Formula & Space group & Method & ΔHf [eV/atom] \\
\hline
CsRbMg3SiAs4 & P2 & PBEsol & -0.56 \\